WC gives CsH in Pm3̄m a calculated lowest direct band-gap energy E_dir of 2.568 eV. Experimentally, CsH (Fm-3m) has a band gap of 4.4 eV (at zero pressure).
r2SCAN+rVV10 predicts that Ga₂Mg₂N₅P in Cc has a V/N of 11.0 Å³/atom.